DFT results

formula; space group; system; method; frequency of the lowest Γ-point optical mode (negative values denote imaginary frequencies) [1/cm]
Nb3CuAu2Zn6; Cmmm; -3.6% uniaxial strain along [010], other dimensions held; r2SCAN; 50.16
2H-NbSe2; P63/mmc, hexagonal; -; GFN1-xTB (tight binding); -33.06
Hf2SiO; P63/mmc; +1.5% biaxial strain in the (0001) plane; PBEsol; 60.57
MgB2SeS3; Cm, monoclinic; -; HSE06; 87.65